{"formula": "Ag2(PF6)F2", "sg": "P-3m1", "xc": "r2SCAN", "cell volume V [Å³]": 153.3, "number of atoms in the cell": 11, "volume per atom [Å³]": 13.94}
{"formula": "Nb8Fe", "sg": "Fmmm", "xc": "MACE-MPA-0 (machine-learned potential)", "cell volume [Å³]": 629.0, "number of formula units Z": 4, "volume per atom [Å³]": 17.47}
{"formula": "PbLaO2F", "sg": "P21/m", "xc": "r2SCAN", "unit-cell volume (Z = 2) [Å³]": 198.2}
{"formula": "TiW3", "sg": "R-3m", "xc": "r2SCAN", "conventional cell volume (hexagonal axes) [Å³]": 190.0, "number of atoms in the cell": 12}
{"formula": "delafossite platinum cobaltate", "xc": "r²SCAN+U", "volume of the conventional unit cell (hexagonal axes) [Å³]": 123.1, "number of atoms in the cell": 12}
{"formula": "Ba16Sr7PtU8O48", "sg": "I4/mmm", "xc": "HSE06", "volume of the unit cell [Å³]": 2810, "number of atoms in the cell": 160}
{"formula": "barium antimonate", "sg": "P-31m", "xc": "r²SCAN+rVV10", "cell volume (Z = 1) [Å³]": 140.8, "volume per atom [Å³]": 15.64}
{"formula": "YTaS2", "sg": "R-3m", "xc": "PBE", "cell volume V (hexagonal axes) [Å³]": 218.9, "number of atoms in the cell": 12}
{"formula": "RbInBr6", "sg": "P1", "xc": "mBEEF", "unit cell volume (8 atoms) [Å³]": 339.2}
{"formula": "Pd2Co7Sn3", "sg": "P3m1", "xc": "PET-OMat-S (machine-learned potential)", "volume of the conventional unit cell [Å³]": 168.3, "number of formula units Z": 1}
{"formula": "Li5Nb6O18", "sg": "P1", "xc": "r2SCAN", "cell volume V [Å³]": 639.7, "number of formula units Z": 2, "volume per atom [Å³]": 11.03}
{"formula": "SrZnSi", "sg": "P63/mmc", "xc": "HSE12s", "unit cell volume (Z = 2) [Å³]": 145.3}